With PET-OMat-S (machine-learned potential), we obtain for ZrVSb in I4/mmm a wavenumber of the lowest-lying optical phonon at the Brillouin zone centre (negative if imaginary) of 83.28 cm⁻¹.
Calculations on PbCd3S4 in Cm ((100) plane strained biaxially by +3%) with DFT-r2SCAN yield a wavenumber of the lowest-lying optical phonon at the Brillouin zone centre (negative if imaginary) of 31.30 cm⁻¹.
With DFT-PBEsol, we obtain for RbCu3SSe in P3m1 a wavenumber of the lowest-lying optical phonon at the Brillouin zone centre (negative if imaginary) of 66.52 cm⁻¹, an orientationally averaged electronic relative permittivity ε_r,∞ of 5.910 and a polarization-averaged long-wavelength refractive index of 2.431.
Calculations on Sr2Al2O5 in C2/m with rigid-ion Morse (force field) yield a wavenumber of the lowest-lying optical phonon at the Brillouin zone centre (negative if imaginary) of 97.00 cm⁻¹.
With SG4, we obtain for CuGa3P2Te2 in P-4m2 a wavenumber of the lowest-lying optical phonon at the Brillouin zone centre (negative if imaginary) of 46.72 cm⁻¹.
Calculations on Ti4WRu3 in P4/mmm with DFT-HSE06 yield a wavenumber of the lowest-lying optical phonon at the Brillouin zone centre (negative if imaginary) of 82.47 cm⁻¹.
With DFT-r2SCAN, we obtain for CsRbMg3SiAs4 in P2 (+4.5% shear deformation between [010] and [100]) a wavenumber of the lowest-lying optical phonon at the Brillouin zone centre (negative if imaginary) of 41.96 cm⁻¹, an orientationally averaged electronic relative permittivity ε_r,∞ of 6.284 and a polarization-averaged long-wavelength refractive index of 2.507.
With PET-OMat-S+D3(BJ) (machine-learned potential), we obtain for MgHg3S4 in I-42m a wavenumber of the lowest-lying optical phonon at the Brillouin zone centre (negative if imaginary) of 31.88 cm⁻¹, an orientation-averaged phonon thermal conductivity at 300 K of 0.824 W/(m K), a κ_ph(300 K) perpendicular to the c axis of 0.854 W/(m K), a c-axis lattice thermal conductivity at 300 K of 0.766 W/(m K) and an average κ_L at 300 K (isotopically pure) of 0.829 W/(m K).